First-principles data

AlTaO4 in P2/c by DFT (r2SCAN) => density 7.50 g/cm³, energy above competing phases 8 meV/atom, cohesive energy 7.02 eV/atom [measured: AlTaO4 (alumotantite, Pbcn): density 7.47 g/cm³]
NaLi2Bi3S6 in C2/m, -1.5% biaxial strain in the (010) plane by DFT (r2SCAN) => static dielectric constant 132.1
ZrPtS2Se2, sheet, +1.5% biaxial strain in its plane by PET-OMat-S (machine-learned potential) => lowest optical phonon at the zone centre (negative if imaginary) 44.82 cm⁻¹
cubic AuPdNb₆ in Pm-3, No. 200 by r2SCAN+rVV10 => volume 17.4 Å³ per atom
tetragonal HgMgS₂ in P-4m2, No. 115, -2% uniaxial strain parallel to [001] by MS2 => calculated smallest direct gap 1.497 eV
cubic Re₄V₃Si in Im-3m, No. 229 by DFT-PBEsol => logarithmic mean energy of the phonons that couple 21.9 meV, product of λ and the phonons' mean square energy 191 meV²
cubic Pt₂Co₃Fe₁₁ in Pm-3m, No. 221 by DFT (r2SCAN) => formation energy -0.16 eV per atom
cubic CuK₂IO₆ in Fm-3m, No. 225 by r2SCAN+rVV10 => density 5.01 g/cm³, energy above competing phases 136 meV/atom, cohesive energy 3.35 eV/atom, states at Fermi level 0.41 per eV per atom
hexagonal Pb₄Pd₃Na₂ in P6/mmm, No. 191 by DFT (r2SCAN) => volume 25.2 Å³ per atom
(011)-oriented orthorhombic IrRe surface in Pmma, No. 51 by DFT (r2SCAN) => work function 5.01 eV
trigonal TaTi₂C₃ in P-3m1, No. 164 by PBE+SOC => density of states within about 0.2 eV of the Fermi level 0.258 states/eV per atom
orthorhombic RuZrP in Pnma, No. 62 by DFT (r2SCAN) => net magnetic moment 0.00 μB per atom
rhombohedral NiKPo₂ in R-3m, No. 166 by DFT (r2SCAN) => largest atomic moment 0.91 μB, magnetisation 0.00 T, size of the spin polarisation at Fermi level 0.0 %, lead of parallel spins over the best other order -4 meV per magnetic atom
Y6OsI10 in P-1 by r2SCAN+rVV10 => volume 36.9 Å³ per atom
rhombohedral Sb₂Te₃ in R-3m, No. 166, -1.5% uniaxial strain parallel to [11-20] by DFT (LDA) => lowest optical phonon at the zone centre (negative if imaginary) 52.50 cm⁻¹
orthorhombic AlO₃H₃ in P2₁2₁2₁, No. 19 by G0W0@r2SCAN => calculated least direct gap by G0W0 with spin-orbit coupling 9.69 eV, calculated excess of the least direct gap over the band gap by G0W0 with spin-orbit coupling 0.03 eV